DFT results

## monoclinic Sb3Se4 (C2/m, monoclinic)
r2SCAN+rVV10 results
energy above hull: 95 meV/atom
cohesive energy: 2.92 eV/atom
states at Fermi level: 0.19 per eV per atom
unenhanced Sommerfeld coefficient: 3.15 mJ/(mol K²)
density: 5.85 g/cm³
formation energy with spin-orbit coupling: -0.176 eV/atom

## tetragonal MgHfPt2Sb2 (I-42d, tetragonal)
DFT (r2SCAN) results
energy above hull: 0.0 meV/atom
cohesive energy: 5.05 eV/atom
states at Fermi level: 0.002 per eV per atom
unenhanced Sommerfeld coefficient: 0.024 mJ/(mol K²)
density: 10.91 g/cm³
formation energy with spin-orbit coupling: -0.949 eV/atom

## La3PtIn11 (P4/mmm)
DFT (r2SCAN) results
energy above hull: 2 meV/atom
cohesive energy: 3.53 eV/atom
states at Fermi level: 0.43 per eV per atom
unenhanced Sommerfeld coefficient: 15.0 mJ/(mol K²)
density: 8.01 g/cm³
formation energy with spin-orbit coupling: -0.603 eV/atom

## tetragonal BaCuAlGe2 (I-4m2, tetragonal)
DFT (r2SCAN) results
energy above hull: 90 meV/atom
cohesive energy: 3.84 eV/atom
states at Fermi level: 0.21 per eV per atom
unenhanced Sommerfeld coefficient: 2.50 mJ/(mol K²)
density: 5.89 g/cm³